Calculated properties

formula & space group & method & Debye temperature (elastic) [K] \\
\hline
CaAuGa & C2/m & PBEsol & 221.9 \\